First-principles data

Within r2SCAN shifted to the HSE06 gap, Ag<sub>2</sub>B<sub>2</sub>SeS<sub>3</sub> in C2, no. 5 is found to have a long-wavelength index of refraction of 2.67, a high-frequency relative permittivity of 7.11, a n at 589 nm of 2.83, a long-wavelength birefringence of 0.187, a Δn(589 nm) of 0.231 and an Abbe number V<sub>d</sub> of 13.

Within r2SCAN+U shifted to the HSE06 gap, CsKMnF4 in I4mm is found to have a long-wavelength index of refraction of 1.49, a high-frequency relative permittivity of 2.23, a n at 589 nm of 1.50, a long-wavelength birefringence of 0.000, a Δn(589 nm) of 0.000 and an Abbe number V<sub>d</sub> of 74.

Within r2SCAN+U shifted to the HSE06 gap, Ba<sub>3</sub>Co<sub>2</sub>O<sub>8</sub> in R-3m, no. 166 is found to have a long-wavelength index of refraction of 2.16, a high-frequency relative permittivity of 4.67, a n at 589 nm of 2.33, a long-wavelength birefringence of 0.023, a Δn(589 nm) of 0.009 and a lowest photon energy with direct absorption coefficient α<sub>dir</sub> ≥ 1 μm⁻¹ of 2.75 eV.

Cs2LiGeCl5 in Cmc21 was studied in r2SCAN+rVV10 shifted to the HSE06 gap, where its long-wavelength index of refraction equals 1.79, its high-frequency relative permittivity equals 3.20, its n at 589 nm equals 1.83, its long-wavelength birefringence equals 0.051, its Δn(589 nm) equals 0.056 and its Abbe number V<sub>d</sub> equals 25.

Within r2SCAN+rVV10 shifted to the HSE06 gap, C<sub>4</sub>H<sub>12</sub>N<sub>2</sub>O<sub>13</sub>Si<sub>6</sub> in C2/c, no. 15 is found to have a long-wavelength index of refraction of 1.55, a high-frequency relative permittivity of 2.40, a n at 589 nm of 1.56, a long-wavelength birefringence of 0.020, a Δn(589 nm) of 0.021 and an Abbe number V<sub>d</sub> of 82.

Within r2SCAN shifted to the HSE06 gap, NbVIr<sub>2</sub>Ge<sub>2</sub> in Pm, no. 6 is found to have a long-wavelength index of refraction of 4.31, a high-frequency relative permittivity of 18.6, a n at 589 nm of 6.37, a long-wavelength birefringence of 0.020, a Δn(589 nm) of 0.222 and a lowest photon energy with direct absorption coefficient α<sub>dir</sub> ≥ 1 μm⁻¹ of 1.86 eV.

InAlTe<sub>3</sub> in Cc, no. 9 was studied in r2SCAN+rVV10 shifted to the HSE06 gap, where its long-wavelength index of refraction equals 2.88, its high-frequency relative permittivity equals 8.27, its n at 589 nm equals 3.63, its long-wavelength birefringence equals 0.095, its Δn(589 nm) equals 0.722 and its lowest photon energy with direct absorption coefficient α<sub>dir</sub> ≥ 1 μm⁻¹ equals 1.94 eV.

Cs<sub>2</sub>SBr<sub>6</sub> in Fm-3m, no. 225 was studied in r2SCAN+rVV10 shifted to the HSE06 gap, where its long-wavelength index of refraction equals 2.38, its high-frequency relative permittivity equals 5.68, its n at 589 nm equals 2.79, its lowest photon energy with direct absorption coefficient α<sub>dir</sub> ≥ 1 μm⁻¹ equals 2.46 eV, its theoretical onset energy in excess of the band gap E<sub>g</sub> equals 0.28 eV and its lowest photon energy with direct absorption coefficient α<sub>dir</sub> ≥ 10 μm⁻¹ equals 2.56 eV.

In<sub>2</sub>SnBr<sub>2</sub>Cl<sub>2</sub> in C2/m, no. 12 was studied in r2SCAN+rVV10 shifted to the HSE06 gap, where its long-wavelength index of refraction equals 2.37, its high-frequency relative permittivity equals 5.60, its n at 589 nm equals 2.71, its long-wavelength birefringence equals 0.243, its Δn(589 nm) equals 0.390 and its lowest photon energy with direct absorption coefficient α<sub>dir</sub> ≥ 1 μm⁻¹ equals 2.14 eV.

Sr2InRuO6 in Fm-3m was studied in r2SCAN shifted to the HSE06 gap, where its long-wavelength index of refraction equals 2.23, its high-frequency relative permittivity equals 4.96, its n at 589 nm equals 2.36, its lowest photon energy with direct absorption coefficient α<sub>dir</sub> ≥ 1 μm⁻¹ equals 3.04 eV, its theoretical onset energy in excess of the band gap E<sub>g</sub> equals 0.54 eV and its lowest photon energy with direct absorption coefficient α<sub>dir</sub> ≥ 10 μm⁻¹ equals 3.13 eV.

Rb<sub>4</sub>NaNp<sub>3</sub>O<sub>12</sub> in Im-3m, no. 229 was studied in r2SCAN shifted to the HSE06 gap, where its long-wavelength index of refraction equals 1.96, its high-frequency relative permittivity equals 3.86, its n at 589 nm equals 2.02, its Abbe number V<sub>d</sub> equals 24, its lowest photon energy with direct absorption coefficient α<sub>dir</sub> ≥ 1 μm⁻¹ equals 4.11 eV and its theoretical onset energy in excess of the band gap E<sub>g</sub> equals 1.20 eV.

Within r2SCAN shifted to the HSE06 gap, YPaN<sub>2</sub>Se in I4mm, no. 107 is found to have a long-wavelength index of refraction of 2.86, a high-frequency relative permittivity of 8.15, a n at 589 nm of 3.14, a long-wavelength birefringence of 0.268, a Δn(589 nm) of 0.354 and a lowest photon energy with direct absorption coefficient α<sub>dir</sub> ≥ 1 μm⁻¹ of 2.68 eV.

Within r2SCAN+rVV10 shifted to the HSE06 gap, C<sub>12</sub>H<sub>28</sub>N<sub>6</sub>NiO<sub>6</sub> in P-1, no. 2 is found to have a long-wavelength index of refraction of 1.63, a high-frequency relative permittivity of 2.67, a n at 589 nm of 1.65, a long-wavelength birefringence of 0.081, a Δn(589 nm) of 0.085 and an Abbe number V<sub>d</sub> of 48.

FePdTeO<sub>6</sub> in P4<sub>2</sub>nm, no. 102 was studied in r2SCAN+U shifted to the HSE06 gap, where its long-wavelength index of refraction equals 2.84, its high-frequency relative permittivity equals 8.04, its long-wavelength birefringence equals 0.136, its Δn(589 nm) equals 1.428, its lowest photon energy with direct absorption coefficient α<sub>dir</sub> ≥ 1 μm⁻¹ equals 1.41 eV and its theoretical onset energy in excess of the band gap E<sub>g</sub> equals 0.09 eV.

Within r2SCAN+rVV10 shifted to the HSE06 gap, C12H20N6O2 in P-1 is found to have a long-wavelength index of refraction of 1.65, a high-frequency relative permittivity of 2.73, a n at 589 nm of 1.67, a long-wavelength birefringence of 0.204, a Δn(589 nm) of 0.217 and an Abbe number V<sub>d</sub> of 48.

RbTl<sub>2</sub>Np<sub>3</sub>O<sub>12</sub> in R-3m, no. 166 was studied in r2SCAN shifted to the HSE06 gap+SOC, where its long-wavelength index of refraction equals 2.20, its high-frequency relative permittivity equals 4.85, its n at 589 nm equals 2.40, its long-wavelength birefringence equals 0.099, its Δn(589 nm) equals 0.268 and its lowest photon energy with direct absorption coefficient α<sub>dir</sub> ≥ 1 μm⁻¹ equals 2.29 eV.

C3H3AgN2O3S in P2_1/c was studied in r2SCAN+rVV10 shifted to the HSE06 gap, where its long-wavelength index of refraction equals 1.77, its high-frequency relative permittivity equals 3.15, its n at 589 nm equals 1.80, its long-wavelength birefringence equals 0.179, its Δn(589 nm) equals 0.193 and its Abbe number V<sub>d</sub> equals 42.

KBa2P5 in Cmc21 was studied in r2SCAN+rVV10 shifted to the HSE06 gap, where its long-wavelength index of refraction equals 2.88, its high-frequency relative permittivity equals 8.27, its n at 589 nm equals 3.18, its long-wavelength birefringence equals 0.514, its Δn(589 nm) equals 1.022 and its lowest photon energy with direct absorption coefficient α<sub>dir</sub> ≥ 1 μm⁻¹ equals 1.60 eV.

Rb3HfS3 in C2/m was studied in r2SCAN+rVV10 shifted to the HSE06 gap, where its long-wavelength index of refraction equals 2.38, its high-frequency relative permittivity equals 5.67, its n at 589 nm equals 1.96, its long-wavelength birefringence equals 0.884, its Δn(589 nm) equals 0.913 and its lowest photon energy with direct absorption coefficient α<sub>dir</sub> ≥ 1 μm⁻¹ equals 0.96 eV.

Within r2SCAN shifted to the HSE06 gap, SrCa3Ge2 in Pmc21 is found to have a long-wavelength index of refraction of 3.56, a high-frequency relative permittivity of 12.7, a n at 589 nm of 4.77, a long-wavelength birefringence of 0.073, a Δn(589 nm) of 0.886 and a lowest photon energy with direct absorption coefficient α<sub>dir</sub> ≥ 1 μm⁻¹ of 0.97 eV.

ZrH2Po in R3m was studied in r2SCAN shifted to the HSE06 gap, where its long-wavelength index of refraction equals 4.51, its high-frequency relative permittivity equals 20.4, its n at 589 nm equals 3.21, its long-wavelength birefringence equals 0.834, its Δn(589 nm) equals 1.449 and its lowest photon energy with direct absorption coefficient α<sub>dir</sub> ≥ 1 μm⁻¹ equals 1.03 eV.

Co(C<sub>4</sub>H<sub>6</sub>N<sub>8</sub>)(N<sub>3</sub>)<sub>2</sub> in P-1, no. 2 was studied in r2SCAN+rVV10 shifted to the HSE06 gap, where its long-wavelength index of refraction equals 1.81, its high-frequency relative permittivity equals 3.27, its n at 589 nm equals 1.85, its long-wavelength birefringence equals 0.605, its Δn(589 nm) equals 0.659 and its Abbe number V<sub>d</sub> equals 28.

Within r2SCAN+rVV10 shifted to the HSE06 gap, Cs3Dy2ScTe6 in C2/m is found to have a long-wavelength index of refraction of 2.51, a high-frequency relative permittivity of 6.29, a n at 589 nm of 2.83, a long-wavelength birefringence of 0.129, a Δn(589 nm) of 0.264 and a lowest photon energy with direct absorption coefficient α<sub>dir</sub> ≥ 1 μm⁻¹ of 2.58 eV.

Pd<sub>2</sub>VO<sub>6</sub> in P4<sub>2</sub>/mnm, no. 136 was studied in r2SCAN shifted to the HSE06 gap, where its long-wavelength index of refraction equals 3.80, its high-frequency relative permittivity equals 14.5, its n at 589 nm equals 3.82, its long-wavelength birefringence equals 0.220, its Δn(589 nm) equals 0.459 and its lowest photon energy with direct absorption coefficient α<sub>dir</sub> ≥ 1 μm⁻¹ equals 1.42 eV.

Within r2SCAN+rVV10 shifted to the HSE06 gap, C<sub>18</sub>H<sub>16</sub>N<sub>2</sub>PtS<sub>2</sub> in Cc, no. 9 is found to have a long-wavelength index of refraction of 2.02, a high-frequency relative permittivity of 4.07, a n at 589 nm of 2.15, a long-wavelength birefringence of 0.488, a Δn(589 nm) of 0.627 and an Abbe number V<sub>d</sub> of 7.7.

Within r2SCAN shifted to the HSE06 gap, KLi<sub>6</sub>RuO<sub>6</sub> in R-3m, no. 166 is found to have a long-wavelength index of refraction of 1.99, a high-frequency relative permittivity of 3.97, a n at 589 nm of 2.08, a long-wavelength birefringence of 0.044, a Δn(589 nm) of 0.053 and an Abbe number V<sub>d</sub> of 13.

Within r2SCAN shifted to the HSE06 gap, Lu<sub>2</sub>Cu(SO<sub>4</sub>)<sub>2</sub>(TeO<sub>3</sub>)<sub>2</sub> in P-1, no. 2 is found to have a long-wavelength index of refraction of 1.74, a high-frequency relative permittivity of 3.03, a n at 589 nm of 1.76, a long-wavelength birefringence of 0.097, a Δn(589 nm) of 0.105 and an Abbe number V<sub>d</sub> of 56.

La<sub>2</sub>Al<sub>4</sub>O<sub>9</sub> in Pbam, no. 55 was studied in r2SCAN shifted to the HSE06 gap, where its long-wavelength index of refraction equals 1.84, its high-frequency relative permittivity equals 3.38, its n at 589 nm equals 1.86, its long-wavelength birefringence equals 0.067, its Δn(589 nm) equals 0.071 and its Abbe number V<sub>d</sub> equals 45.

Within r2SCAN shifted to the HSE06 gap, CaIn<sub>2</sub>TiO<sub>6</sub> in R3, no. 146 is found to have a long-wavelength index of refraction of 2.06, a high-frequency relative permittivity of 4.24, a n at 589 nm of 2.12, a long-wavelength birefringence of 0.059, a Δn(589 nm) of 0.065 and an Abbe number V<sub>d</sub> of 25.

RbKV<sub>2</sub>O<sub>6</sub> in C2/c, no. 15 was studied in r2SCAN shifted to the HSE06 gap, where its long-wavelength index of refraction equals 1.80, its high-frequency relative permittivity equals 3.23, its n at 589 nm equals 1.84, its long-wavelength birefringence equals 0.150, its Δn(589 nm) equals 0.160 and its Abbe number V<sub>d</sub> equals 26.

Within r2SCAN shifted to the HSE06 gap, GdCuO3 in Pnma is found to have a long-wavelength index of refraction of 2.79, a high-frequency relative permittivity of 7.80, a n at 589 nm of 3.49, a long-wavelength birefringence of 0.297, a Δn(589 nm) of 0.264 and a lowest photon energy with direct absorption coefficient α<sub>dir</sub> ≥ 1 μm⁻¹ of 1.71 eV.

Within r2SCAN+rVV10 shifted to the HSE06 gap, C<sub>16</sub>H<sub>10</sub>Br<sub>2</sub>F<sub>4</sub>N<sub>2</sub> in P-1, no. 2 is found to have a long-wavelength index of refraction of 1.78, a high-frequency relative permittivity of 3.18, a n at 589 nm of 1.84, a long-wavelength birefringence of 0.341, a Δn(589 nm) of 0.388 and an Abbe number V<sub>d</sub> of 21.